Calculated properties

We ran SCAN on barium indium oxide [C2/m] and found that its electron effective mass is 0.32 m_e.

When Sr3CrN4 [Pmn2_1] is calculated with r2SCAN meta-GGA, the electron effective mass is 1.80 m_e.

We ran r²SCAN+rVV10 on MgZnSnSe4 [I-4] and found that its electron effective mass is 0.23 m_e.

When Ba2GaBiO [P2_1/m] is calculated with r²SCAN+rVV10, the electron effective mass is 0.20 m_e.

We ran r²SCAN+rVV10 on Pb3Te2S [Immm] and found that its electron effective mass is 0.19 m_e.

When sederholmite (nickel monoselenide) is calculated with r2SCAN meta-GGA, the electron effective mass is 0.54 m_e.

When K4HClBr2 [P2/m] is calculated with r2SCAN meta-GGA (remark: doubtful), the electron effective mass is 0.82 m_e.

When Y6Al2SiS14 [P3] is calculated with r2SCAN meta-GGA, the electron effective mass is 1.60 m_e.

We ran r²SCAN+rVV10 on K2LiScBr6 [Fm-3m] and found that its electron effective mass is 2.90 m_e.

We ran r²SCAN+rVV10 on Na2InSn2Cl7 [Imm2] and found that its electron effective mass is 0.45 m_e.

When K2HgSiSe4 [I-42m] is calculated with DFT (PBEsol) (remark: doubtful), the electron effective mass is 0.51 m_e.

When InCrBr3 [P2_1/c] is calculated with r²SCAN+U+rVV10, the electron effective mass is 2.30 m_e.

We ran r2SCAN meta-GGA on Sr3Ga3NbSi2O14 [P321] and found that its electron effective mass is 1.60 m_e.

When Cs3TlK4S4 [Pm] is calculated with TASK (remark: doubtful), the electron effective mass is 3.79 m_e.

When β-quartz-type ferric orthophosphate is calculated with r²SCAN+U, the electron effective mass is 17.00 m_e.

When Cs2PdO2 [Immm] is calculated with LAK, the electron effective mass is 1.27 m_e.